Simulation summary

r2SCAN+D3(BJ)-ATM predicts that BaCu2SeTe3Ti (P1) (remark: doubtful) has a mean electron mass of 1.11 electron masses.

r2SCAN+rVV10 predicts that AgAlTe4Zn2 (I-42m) has a calculated band gap of 1.62 eV.

DFT (r2SCAN) predicts that Cu6La6O17 (P312) has a rms displacement along one axis at 0 K (La) of 0.033 Å, a rms displacement along one axis at 0 K (Cu) of 0.038 Å and a rms displacement along one axis at 0 K (O) of 0.061 Å.

r2SCAN+rVV10 with HSE06 band edges predicts that a Pmmn Ag3Sn(001) contact to Pnma ScAlO3(110) (remark: this method failed a lab check: a barrier's change between two metals on one substrate) has an electron barrier of 2.99 eV and a hole barrier of 3.54 eV.